Simulation summary

When Li₂SrTe₂ (P3̄m1, trigonal) is calculated with PET-OMat-S (machine-learned potential), the frequency of the lowest Γ-point optical mode (negative values denote imaginary frequencies) is 70.64 1/cm. We ran HSE06 on CsKH2 (R3m) and found that its frequency of the lowest Γ-point optical mode (negative values denote imaginary frequencies) is 52.21 1/cm. When K2CdPbO4 (P2/m) is calculated with HISS+SOC, the frequency of the lowest Γ-point optical mode (negative values denote imaginary frequencies) is 81.49 1/cm. When Ba₂Rh₂Zn (R3̄m, rhombohedral) (biaxially strained by -1.6% in the (0001) plane) is calculated with PET-OMat-S (machine-learned potential), the frequency of the lowest Γ-point optical mode (negative values denote imaginary frequencies) is 26.96 1/cm. When SnSe₂ (tin diselenide) (R3̄m, rhombohedral) is calculated with rev-vdW-DF2, the frequency of the lowest Γ-point optical mode (negative values denote imaginary frequencies) is 98.70 1/cm. When Co₃Si (P6₃/mmc, hexagonal) (+1.2% uniaxial strain parallel to [0001]) is calculated with PET-MAD-S 1.6 (machine-learned potential), the frequency of the lowest Γ-point optical mode (negative values denote imaginary frequencies) is 76.06 1/cm. We ran r2SCAN on Hf₃TiIn (Imm2, orthorhombic) (+1% uniaxial strain parallel to [100]) and found that its frequency of the lowest Γ-point optical mode (negative values denote imaginary frequencies) is 53.54 1/cm. We ran PBEsol on Al3PSb2 (P3m1) (-0.8% uniaxial strain along [0001]) and found that its frequency of the lowest Γ-point optical mode (negative values denote imaginary frequencies) is 34.88 1/cm, its average lattice thermal conductivity at 300 K is 18.63 W/(m·K), its basal-plane (⊥ c) lattice thermal conductivity at T = 300 K is 21.21 W/(m·K) and its direction-averaged lattice contribution to the thermal conductivity at 300 K with every element isotopically pure is 18.87 W/(m·K). We ran rVV10 on PoTeSe₄ (P2/m, monoclinic) and found that its frequency of the lowest Γ-point optical mode (negative values denote imaginary frequencies) is 16.93 1/cm. When K₂TlAsCl₆ (R3, rhombohedral) (biaxially strained by -0.8% in the (112̄0) plane) is calculated with PBEsol, the frequency of the lowest Γ-point optical mode (negative values denote imaginary frequencies) is 49.11 1/cm. When K₃PS₄ (potassium tetrathiophosphate) (I4̄3m, cubic) is calculated with PET-MAD-S 1.6+D3(BJ) (machine-learned potential), the frequency of the lowest Γ-point optical mode (negative values denote imaginary frequencies) is 65.40 1/cm. We ran LDA on Ni₂Mn (P3̄m1, trigonal) (remark: not the ground state) and found that its frequency of the lowest Γ-point optical mode (negative values denote imaginary frequencies) is 97.68 1/cm. We ran SevenNet-0 (machine-learned potential) on ordered Zr₀.₅Ti₀.₅Fe₂ (F4̄3m, cubic) and found that its frequency of the lowest Γ-point optical mode (negative values denote imaginary frequencies) is 128.3 1/cm. When L12 PtNi₃ (biaxially strained by +1% in the (110) plane) is calculated with PET-OMat-S (machine-learned potential), the frequency of the lowest Γ-point optical mode (negative values denote imaginary frequencies) is 146.7 1/cm. When Al₃N₂As (P3m1, trigonal) (fixed Ga₃N₂As cell) is calculated with r2SCAN, the frequency of the lowest Γ-point optical mode (negative values denote imaginary frequencies) is 59.74 1/cm. We ran HSEsol on InSnSb (P3m1, trigonal) and found that its frequency of the lowest Γ-point optical mode (negative values denote imaginary frequencies) is 80.75 1/cm.